{"formula": "Y2Au3Al4Ge", "sg": "P-4m2", "xc": "r2SCAN", "energy above the ground-state hull [meV atom⁻¹]": 34, "crystal binding energy relative to isolated atoms [eV atom⁻¹]": 4.38, "electronic density of states at the Fermi level N(EF) [per eV per atom]": 0.34, "band value of the electronic specific heat coefficient [mJ/(mol K²)]": 8.0, "crystallographic density Dx [g/cm3]": 8.13, "ΔEf with SOC [eV atom⁻¹]": -0.737}
{"formula": "NiSbTe3", "sg": "C2/m, #12", "xc": "r2SCAN+rVV10", "energy above the ground-state hull [meV atom⁻¹]": 100, "crystal binding energy relative to isolated atoms [eV atom⁻¹]": 3.14, "electronic density of states at the Fermi level N(EF) [per eV per atom]": 0.51, "band value of the electronic specific heat coefficient [mJ/(mol K²)]": 6.00, "crystallographic density Dx [g/cm3]": 7.00, "ΔEf with SOC [eV atom⁻¹]": -0.098}
{"formula": "FeMoB2", "sg": "Amm2", "xc": "PBEsol+DMFT", "coefficient of the T-linear term in the electronic heat capacity [mJ/(mol K²)]": 33.560}
{"formula": "Sr8Ca15ZnSb16", "sg": "Cm", "xc": "r2SCAN, harmonic, at constant volume", "harmonic phonon specific heat Cph at 298 K using the r2SCAN functional [J/(mol K)]": 964}
{"formula": "ScIrCoIn", "sg": "F-43m, #216", "xc": "PBEsol+DMFT", "coefficient of the T-linear term in the electronic heat capacity [mJ/(mol K²)]": 4.232}
{"formula": "Ti4TaC5", "sg": "I4/m, #87", "xc": "r2SCAN", "heat capacity at constant volume (50 K) [J/(mol K)]": 11, "heat capacity at constant volume (100 K) [J/(mol K)]": 49, "heat capacity at constant volume (200 K) [J/(mol K)]": 124, "heat capacity at constant volume (298 K) [J/(mol K)]": 173, "heat capacity at constant volume (600 K) [J/(mol K)]": 225, "heat capacity at constant volume (1000 K) [J/(mol K)]": 240}
{"formula": "YFe2Zn", "sg": "R3m, #160", "xc": "PBEsol+DMFT", "coefficient of the T-linear term in the electronic heat capacity [mJ/(mol K²)]": 38.780}
{"formula": "In2Al3P5", "sg": "I-4m2, #119", "xc": "r2SCAN", "lowest optical-branch frequency at the BZ center (negative for an imaginary mode) [1/cm]": 61.99, "average linear thermal expansion coefficient at 300 K [ppm/K]": 3.335, "average Grüneisen parameter at 300 K": 0.518, "Cp(300 K) [J/(mol K)]": 213.8, "entropy at 298.15 K [J/(mol K)]": 254.1}
{"formula": "non-crystalline Ga21Te79", "xc": "r2SCAN+rVV10", "remark": "a learned potential made the glass", "phonon entropy Sph (T = 300 K) [k_B per atom]": 5.75, "zero-point energy (ZPE) [meV atom⁻¹]": 19.4}
{"formula": "Ag3Te2", "sg": "P-42_1m, #113", "xc": "r2SCAN+rVV10", "energy above the ground-state hull [meV atom⁻¹]": 37, "crystal binding energy relative to isolated atoms [eV atom⁻¹]": 2.94, "electronic density of states at the Fermi level N(EF) [per eV per atom]": 0.74, "band value of the electronic specific heat coefficient [mJ/(mol K²)]": 8.75, "crystallographic density Dx [g/cm3]": 7.55, "ΔEf with SOC [eV atom⁻¹]": -0.038}
{"formula": "A15 V3Ir", "sg": "Pm-3n", "xc": "PBEsol+DMFT", "coefficient of the T-linear term in the electronic heat capacity [mJ/(mol K²)]": 8.108}
{"formula": "Fe2CoPt5", "sg": "Pbam, #55", "xc": "r2SCAN", "energy above the ground-state hull [meV atom⁻¹]": 0.0, "crystal binding energy relative to isolated atoms [eV atom⁻¹]": 5.60, "electronic density of states at the Fermi level N(EF) [per eV per atom]": 0.47, "band value of the electronic specific heat coefficient [mJ/(mol K²)]": 8.88, "crystallographic density Dx [g/cm3]": 16.78, "ΔEf with SOC [eV atom⁻¹]": -0.279}